Sc₆GeP₂Se₃ (C2/m, No. 12) / r2SCAN meta-GGA / free-carrier plasma frequency: 3.84 eV / root-mean-square Fermi velocity: 5.82 ×10⁵ m/s / electrical resistivity times electron MFP: 20.2 ×10⁻¹⁶ Ω m² / ωp,min: 3.29 eV / ωp,max: 4.17 eV / electrical resistivity times electron mean free path (ρ·λ) for transport along the best axis: 17.1 ×10⁻¹⁶ Ω m²
La₃Co₇C₂ (R3̄m, No. 166) / r2SCAN meta-GGA / free-carrier plasma frequency: 1.38 eV / root-mean-square Fermi velocity: 1.72 ×10⁵ m/s / electrical resistivity times electron MFP: 49.3 ×10⁻¹⁶ Ω m² / ωp,min: 0.88 eV / ωp,max: 1.58 eV / electrical resistivity times electron mean free path (ρ·λ) for transport along the best axis: 39.0 ×10⁻¹⁶ Ω m²
LaY₂Cu₂Ga₂ (R3̄m, No. 166) / r2SCAN meta-GGA / free-carrier plasma frequency: 2.20 eV / root-mean-square Fermi velocity: 3.28 ×10⁵ m/s / electrical resistivity times electron MFP: 35.1 ×10⁻¹⁶ Ω m² / ωp,min: 2.10 eV / ωp,max: 2.25 eV / electrical resistivity times electron mean free path (ρ·λ) for transport along the best axis: 32.9 ×10⁻¹⁶ Ω m²
Sc₄Pd₂CuAg (R3̄m, No. 166) / r2SCAN meta-GGA / free-carrier plasma frequency: 5.36 eV / root-mean-square Fermi velocity: 5.36 ×10⁵ m/s / electrical resistivity times electron MFP: 9.60 ×10⁻¹⁶ Ω m² / ωp,min: 5.33 eV / ωp,max: 5.40 eV / electrical resistivity times electron mean free path (ρ·λ) for transport along the best axis: 9.60 ×10⁻¹⁶ Ω m²
Sr2Ni2Ir (Immm) / r2SCAN meta-GGA / free-carrier plasma frequency: 3.58 eV / root-mean-square Fermi velocity: 4.24 ×10⁵ m/s / electrical resistivity times electron MFP: 18.6 ×10⁻¹⁶ Ω m² / ωp,min: 1.18 eV / ωp,max: 5.35 eV / electrical resistivity times electron mean free path (ρ·λ) for transport along the best axis: 8.52 ×10⁻¹⁶ Ω m²
Sr₁₂Zn₅In (Immm, No. 71) / r2SCAN meta-GGA / free-carrier plasma frequency: 1.81 eV / root-mean-square Fermi velocity: 2.75 ×10⁵ m/s / electrical resistivity times electron MFP: 44.8 ×10⁻¹⁶ Ω m² / ωp,min: 1.66 eV / ωp,max: 2.02 eV / electrical resistivity times electron mean free path (ρ·λ) for transport along the best axis: 35.7 ×10⁻¹⁶ Ω m²
RhGeO4 (Cmmm) / r2SCAN meta-GGA / free-carrier plasma frequency: 0.85 eV / root-mean-square Fermi velocity: 1.61 ×10⁵ m/s / electrical resistivity times electron MFP: 117 ×10⁻¹⁶ Ω m² / ωp,min: 0.71 eV / ωp,max: 1.06 eV / electrical resistivity times electron mean free path (ρ·λ) for transport along the best axis: 84.2 ×10⁻¹⁶ Ω m²
Rh5Ga2Al (Pbam) / r2SCAN meta-GGA / free-carrier plasma frequency: 2.81 eV / root-mean-square Fermi velocity: 2.66 ×10⁵ m/s / electrical resistivity times electron MFP: 17.9 ×10⁻¹⁶ Ω m² / ωp,min: 2.14 eV / ωp,max: 3.31 eV / electrical resistivity times electron mean free path (ρ·λ) for transport along the best axis: 13.6 ×10⁻¹⁶ Ω m²